AuMg3Zn2 (Amm2)
functional: r2SCAN
cell volume V (12 atoms): 206.5 Å³

NaCdSb (P63/mmc, No. 194)
functional: rSCAN
cell volume V: 172.6 Å³
number of formula units Z: 2
volume per atom: 28.77 Å³

Sn4Ge7Pb (P3m1, No. 156)
functional: SOGGA
cell volume V: 331.6 Å³
number of formula units Z: 1
volume per atom: 27.63 Å³

Sr23Hf4RuO32 (Cmmm, No. 65)
functional: r2SCAN
cell volume V (120 atoms): 2042 Å³
volume per atom: 17.02 Å³

TiSe2 (Fd-3m)
functional: PBEsol
cell volume V (Z = 16): 1014 Å³

simple cubic Sn
functional: PET-MAD-S 1.6 (machine-learned potential)
cell volume V: 28.63 Å³
number of atoms in the cell: 1
volume per atom: 28.63 Å³

Ca2SnSe4 (Pbam, No. 55)
functional: r2SCAN+rVV10
cell volume V: 362.0 Å³
number of formula units Z: 2

BaSrSi4 (I-4m2, No. 119)
functional: PET-OMat-S (machine-learned potential)
cell volume V: 292.8 Å³
number of formula units Z: 2
volume per atom: 24.40 Å³